Calculated properties

MACE-MPA-0 (machine-learned potential) run on tetragonal CeSn (I41/amd, No. 141) finished: lowest zone-centre optic mode frequency (negative when imaginary) = 38.55 1/cm
DFT-r2SCAN run on Pd3Si0.5P0.5 (Pnma, No. 62), random alloy finished: mixing energy = -1.2 meV/atom, solid-solution interaction parameter W = -0.020 eV per shared site, mass per unit volume = 9.92 g/cc, (V − V_Vegard)/V_Vegard = 0.1 %
DFT-HSE06 run on HfZrO4 (Pc, No. 7), Al–C defect pair (Al_Hf–C_O), ordered arrangement of the alloy atoms finished: E_bind (Fermi level at the conduction band minimum, energy cost of separating the pair) = -0.27 eV, E_bind (neutral defects, energy cost of separating the pair) = 3.36 eV
DFT-r2SCAN run on In2Sn4Bi (Cmmm) finished: volume-specific absorption cross-section σ_abs/V of a small sphere in H₂O (400–700 nm) = 5.3 μm²/μm³, volume-specific absorption cross-section σ_abs/V of a small sphere in H₂O (700–1350 nm) = 1.3 μm²/μm³
r2SCAN+rVV10 run on cubic CuBr(100)/tetragonal ZnSnP2(100) junction, coincidence cell 2 finished: shortest interfacial contact distance = 2.16 angstrom
DFT-r2SCAN run on trigonal BaSn(SO4)2 (P-3, No. 147) (remark: has imaginary modes) finished: min. phonon freq. (imag. as negative) = -58 1/cm, max. phonon frequency = 1174 1/cm, highest LO phonon frequency at Γ = 1170 1/cm
r2SCAN with spin–orbit coupling run on tetragonal Mn2CoAu (P4/mmm, No. 123) finished: orbital contribution to the Co magnetic moment with spins oriented along the a axis = 0.049 μ_B
DFT-r2SCAN run on tetragonal BaLa2Mn2O7 (I4/mmm, No. 139) (remark: the magnetic order is undecided) finished: magnetization M = 0.67 μ_B/atom
r2SCAN+rVV10 run on rhombohedral K2TlRhCl6 (R-3, No. 148) finished: energy above the convex hull = 42 meV/atom, atomisation energy per atom = 3.31 eV/atom, mass per unit volume = 3.59 g/cc, formation enthalpy with spin-orbit coupling = -1.509 eV/atom
DFT-r2SCAN run on monoclinic Gd2GeO5 (P21/c, No. 14), (10-1) surface plane, O termination above O and O finished: site-projected magnetic moment of the outermost Gd atoms = 6.84 μ_B
BEEF-vdW, with its ensemble's spread run on cubic CdF2 finished: formation energy from the elements = -2.31 eV/atom [experiment: formation enthalpy -700.4 kJ/mol (C1 (fluorite), 298.15 K)]
r2SCAN+U run on Sr3BiFe2O9 (P-3m1) finished: Bi 6s electron count per atom (filled states) = 0.9, bismuth 6s band centre (filled states only, Fermi level at zero) = -9.92 eV, Bi 6p electron count per atom (filled states) = 1.1, bismuth 6p band centre (filled states only, Fermi level at zero) = -5.24 eV, Fe 3d electron count per atom (filled states) = 5.6, iron 3d band centre (filled states only, Fermi level at zero) = -6.32 eV
DFT-r2SCAN run on tetragonal GdAg2Si2 (I4/mmm, No. 139), (101) surface plane, Gd termination above Ag finished: work function = 2.79 eV
DFT-r2SCAN run on AlB2-type CrB2 (P6/mmm), B 1s core level, reference: ZrB2, in space group 191 finished: Fermi-level-referenced binding energy (BE) = 187.83 eV, core-level shift = -0.07 eV, initial-state contribution to the binding energy shift = 0.01 eV, core-level shift due to final-state effects = -0.08 eV
DFT-r2SCAN run on monoclinic Ba2Cu2O3 (C2/m, No. 12) finished: mean Ba on-site force constant = 96 N/m, mean Cu on-site force constant = 208 N/m, mean O on-site force constant = 167 N/m
r2SCAN+rVV10 run on rhombohedral Y8Ge3Te4Se (R-3m, No. 166) finished: 11 component of the elastic stiffness tensor in Voigt notation = 128 GPa, 12 component of the elastic stiffness tensor in Voigt notation = 33.8 GPa, 13 component of the elastic stiffness tensor in Voigt notation = 46.6 GPa, 33 component of the elastic stiffness tensor in Voigt notation = 113 GPa, 44 component of the elastic stiffness tensor in Voigt notation = 57.8 GPa, 14 component of the elastic stiffness tensor in Voigt notation = -18.7 GPa